| Crystal | Space group | Functional | Result |
|---|---|---|---|
| anti-CdCl2-type diyttrium carbide | - | PET-OMAD-S (machine-learned potential) | unit-cell volume (hexagonal axes, Z = 3) 200.2 Å³ |
| Hf5TiCuTe2 | #38 | GGA-PBEsol | volume of the unit cell (18 atoms) 355.4 Å³ |
| Lu3InTe5 | #11 | r2SCAN+rVV10 | unit cell volume (Z = 2) 585.5 Å³ |
| TaRu3 | #221 | HISS | unit cell volume 56.59 Å³; number of atoms in the cell 4 |
| Ca4H2F2BrCl3 | Fmm2 | r2SCAN+D3(BJ) | cell volume 829.6 Å³; number of formula units Z 4; volume per atom 17.28 Å³ |
| AgAlTe2 | I-42d | PET-OMAD-S (machine-learned potential) | unit cell volume 480.3 Å³; number of atoms in the cell 16 |
| BiRuFe2O6 | #146 | GGA-PBE | unit cell volume (hexagonal axes) 355.3 Å³; number of formula units Z 3 |
| KRhTe2 | P-3m1 | SCAN+rVV10 | conventional cell volume 110.0 Å³; number of atoms in the cell 4; volume per atom 27.51 Å³ |